MoMnIrSi (space group F-43m) was studied in r2SCAN, where its L* value equals 80, its CIE a* equals -5, its b* coordinate in CIELAB colour space equals 3 and its C* (CIELAB color) equals 6. Within r2SCAN, GdIr3B2 (space group P6/mmm) is found to have a L* value of 74, a CIE a* of 1, a b* coordinate in CIELAB colour space of 2 and a C* (CIELAB color) of 3. Within r2SCAN, MnAgZn2 (space group Fm-3m) is found to have a L* value of 75, a CIE a* of 16, a b* coordinate in CIELAB colour space of 14 and a C* (CIELAB color) of 21. Within r2SCAN, Sc2NbRu5Si2 (space group P4/mbm) is found to have a L* value of 78, a CIE a* of -2, a b* coordinate in CIELAB colour space of 1 and a C* (CIELAB color) of 2.